formula; symmetry; system; functional; remark; result; measured
IrRh2Cr; Ama2; -; r2SCAN meta-GGA; -; "energy above hull (E_hull) 25 meV atom⁻¹; E_coh 5.53 eV per atom; electronic DOS g(E_F) 0.92 per eV per atom; bare linear specific-heat coefficient γ_b 8.72 mJ/(mol K²); mass density 13.77 g/cc; SOC-corrected formation energy -0.164 eV per atom"; -
Fe2VY; P4/mmm; -; r2SCAN meta-GGA; -; "energy above hull (E_hull) 265 meV atom⁻¹; E_coh 4.36 eV per atom; electronic DOS g(E_F) 1.29 per eV per atom; bare linear specific-heat coefficient γ_b 12.20 mJ/(mol K²); mass density 6.37 g/cc"; -
Cu2Ba3O6; I4/mmm; -; PBEsol+DMFT; -; Sommerfeld coefficient 18.44 mJ/(mol K²); -
MoScC2; R-3m; -; r2SCAN meta-GGA; -; "energy above hull (E_hull) 17 meV atom⁻¹; E_coh 6.67 eV per atom; electronic DOS g(E_F) 0.43 per eV per atom; bare linear specific-heat coefficient γ_b 4.08 mJ/(mol K²); mass density 6.17 g/cc"; -
Ba2MnSi2O7; P-421m; -; r2SCAN+U; -; "vibrational entropy at 50 K 24 J/(mol K); vibrational entropy at 100 K 78 J/(mol K); vibrational entropy at 200 K 176 J/(mol K); vibrational entropy at 298 K 254 J/(mol K); vibrational entropy at 600 K 427 J/(mol K); vibrational entropy at 1000 K 570 J/(mol K)"; -
MgCo5; P-62m; on the lattice of MgRh5; PBEsol+DMFT; doubtful: a control may not isolate what it is meant to, or may not be quite as described; Sommerfeld coefficient 223.20 mJ/(mol K²); -
Zn3Cu8Ca; P3m1; -; r2SCAN meta-GGA; -; "energy above hull (E_hull) 107 meV atom⁻¹; E_coh 3.16 eV per atom; electronic DOS g(E_F) 0.32 per eV per atom; bare linear specific-heat coefficient γ_b 9.0 mJ/(mol K²); mass density 7.49 g/cc"; -
Pr6Cs4C2I13; I4_1/amd; -; r2SCAN+rVV10; -; "energy above hull (E_hull) 18 meV atom⁻¹; electronic DOS g(E_F) 0.09 per eV per atom; bare linear specific-heat coefficient γ_b 5.2 mJ/(mol K²); mass density 4.96 g/cc; net magnetisation without the 4f contribution 0.98 μB per formula unit"; -
Bi3Ba2; Immm; -; r2SCAN+rVV10; -; "energy above hull (E_hull) 0.0 meV atom⁻¹; E_coh 3.37 eV per atom; electronic DOS g(E_F) 0.45 per eV per atom; bare linear specific-heat coefficient γ_b 5.25 mJ/(mol K²); mass density 7.78 g/cc; SOC-corrected formation energy -0.950 eV per atom"; -
VO2F; Cc; -; a learned potential, harmonic, at constant volume, on a structure that the potential relaxed and DFT didn't; -; MLIP harmonic C_V(298 K) 72.8 J/(mol K); -
Ni2CoGe; P4/mmm; -; PBEsol+DMFT; -; Sommerfeld coefficient 26.532 mJ/(mol K²); -
Co2NiTe6; P-31m; sheet, 1 layer; PBEsol+DMFT; -; Sommerfeld coefficient 12.636 mJ/(mol K²); -
La8Ge5Te; I-4; -; r2SCAN meta-GGA; -; "energy above hull (E_hull) 20 meV atom⁻¹; E_coh 4.86 eV per atom; electronic DOS g(E_F) 0.78 per eV per atom; bare linear specific-heat coefficient γ_b 25.8 mJ/(mol K²); mass density 6.33 g/cc; SOC-corrected formation energy -1.068 eV per atom"; -
Au8Mg; I4/mmm; -; r2SCAN meta-GGA; -; "energy above hull (E_hull) 3 meV atom⁻¹; E_coh 3.42 eV per atom; electronic DOS g(E_F) 0.32 per eV per atom; bare linear specific-heat coefficient γ_b 6.75 mJ/(mol K²); mass density 16.94 g/cc; SOC-corrected formation energy -0.187 eV per atom"; -
AuKSe2; P4/mbm; -; r2SCAN+rVV10; -; "vibrational entropy at 50 K 27.6 J/(mol K); vibrational entropy at 100 K 68.8 J/(mol K); vibrational entropy at 200 K 127.6 J/(mol K); vibrational entropy at 298 K 165.2 J/(mol K); vibrational entropy at 600 K 233.6 J/(mol K); vibrational entropy at 1000 K 284.0 J/(mol K)"; -
PdNiSe2; Pnnm; -; PBEsol+DMFT; -; Sommerfeld coefficient 5.912 mJ/(mol K²); -
Y2Ru3Pt; R-3m; -; PBEsol+DMFT; -; Sommerfeld coefficient 10.416 mJ/(mol K²); -
CuNiNb; P-6m2; -; r2SCAN meta-GGA; -; "energy above hull (E_hull) 50 meV atom⁻¹; E_coh 5.09 eV per atom; electronic DOS g(E_F) 0.76 per eV per atom; bare linear specific-heat coefficient γ_b 5.37 mJ/(mol K²); mass density 9.06 g/cc"; -
Sc2SbTe; P6_3/mmc; -; r2SCAN+rVV10; -; "energy above hull (E_hull) 0.0 meV atom⁻¹; E_coh 4.72 eV per atom; electronic DOS g(E_F) 0.61 per eV per atom; bare linear specific-heat coefficient γ_b 5.76 mJ/(mol K²); mass density 5.58 g/cc; SOC-corrected formation energy -1.282 eV per atom"; -
GaLaSe2; Pm; -; r2SCAN+rVV10; -; "vibrational entropy at 50 K 18.8 J/(mol K); vibrational entropy at 100 K 58.8 J/(mol K); vibrational entropy at 200 K 117.6 J/(mol K); vibrational entropy at 298 K 155.2 J/(mol K); vibrational entropy at 600 K 223.6 J/(mol K); vibrational entropy at 1000 K 274.4 J/(mol K)"; -
In2Rh4HfSi; P4/mmm; (001) plane strained biaxially by -2%; PBEsol+DMFT; -; Sommerfeld coefficient 8.976 mJ/(mol K²); -
Y3Mg3RhIr2; P-62m; -; r2SCAN meta-GGA; -; "energy above hull (E_hull) 3 meV atom⁻¹; E_coh 4.83 eV per atom; electronic DOS g(E_F) 0.49 per eV per atom; bare linear specific-heat coefficient γ_b 10.35 mJ/(mol K²); mass density 7.46 g/cc; SOC-corrected formation energy -0.678 eV per atom"; -
BaIrCu2; R3m; -; r2SCAN meta-GGA; -; "energy above hull (E_hull) 71 meV atom⁻¹; E_coh 4.33 eV per atom; electronic DOS g(E_F) 0.42 per eV per atom; bare linear specific-heat coefficient γ_b 3.96 mJ/(mol K²); mass density 8.64 g/cc; SOC-corrected formation energy -0.083 eV per atom"; -
Sc3BiTe2; I4/mmm; -; r2SCAN+rVV10; -; "energy above hull (E_hull) 52 meV atom⁻¹; E_coh 4.52 eV per atom; electronic DOS g(E_F) 0.62 per eV per atom; bare linear specific-heat coefficient γ_b 8.70 mJ/(mol K²); mass density 6.45 g/cc; SOC-corrected formation energy -1.141 eV per atom"; -
Ga2Cr3TiC2; P3m1; -; r2SCAN meta-GGA; -; "energy above hull (E_hull) 44 meV atom⁻¹; E_coh 4.79 eV per atom; electronic DOS g(E_F) 0.33 per eV per atom; bare linear specific-heat coefficient γ_b 6.24 mJ/(mol K²); mass density 6.19 g/cc"; -
GaSr5; P4/mmm; -; r2SCAN meta-GGA; -; "energy above hull (E_hull) 23 meV atom⁻¹; E_coh 2.12 eV per atom; electronic DOS g(E_F) 0.33 per eV per atom; bare linear specific-heat coefficient γ_b 4.62 mJ/(mol K²); mass density 3.04 g/cc"; -
Ag6Ba12N; R-3; -; r2SCAN meta-GGA; -; "energy above hull (E_hull) 55 meV atom⁻¹; E_coh 2.65 eV per atom; electronic DOS g(E_F) 0.66 per eV per atom; bare linear specific-heat coefficient γ_b 29.4 mJ/(mol K²); mass density 4.67 g/cc"; -
IrRh3; Pm-3m; uniaxial [001] strain of -3%; PBEsol+DMFT; -; Sommerfeld coefficient 13.496 mJ/(mol K²); -
La9AlSn2; P4/mmm; -; r2SCAN meta-GGA; -; "energy above hull (E_hull) 13 meV atom⁻¹; E_coh 4.24 eV per atom; electronic DOS g(E_F) 1.25 per eV per atom; bare linear specific-heat coefficient γ_b 35.3 mJ/(mol K²); mass density 6.59 g/cc; SOC-corrected formation energy -0.443 eV per atom"; -
Mn6ScGe6; P6/mmm; -; r2SCAN meta-GGA; -; "energy above hull (E_hull) 3 meV atom⁻¹; E_coh 3.88 eV per atom; electronic DOS g(E_F) 0.23 per eV per atom; bare linear specific-heat coefficient γ_b 7.2 mJ/(mol K²); mass density 7.32 g/cc"; -
BiCdSr2As; Cmc2_1; -; self-consistent phonons (a learned potential corrected by r2SCAN+rVV10, on DFT's structure as the potential relaxed it when warm); -; "vibrational entropy at 300 K from SCPH with an r2SCAN-corrected machine-learning potential 227.0 J/(mol K); SCPH lattice vibrational free energy at 300 K (r2SCAN-corrected machine-learned force field) -62.0 meV atom⁻¹; equilibrium volume at 300 K (SCPH, r2SCAN-corrected MLIP) 31.63 Å³ per atom; anharmonicity score σ^A at 300 K from SCPH using an r2SCAN+rVV10-corrected MLIP 0.24"; -
1T-NbTe2; P-3m1; -; PBEsol+DMFT; -; Sommerfeld coefficient 5.526 mJ/(mol K²); NbTe2 (C2/m): Sommerfeld coefficient = 3 mJ/(mol K²)